Calculated properties

Crystal, Symmetry, Method, D(E) averaged from about 0.2 eV below to about 0.2 eV above EF [states/eV per atom]
monoclinic Al₂InNAs₂, #8, DFT-HSE06, 0.022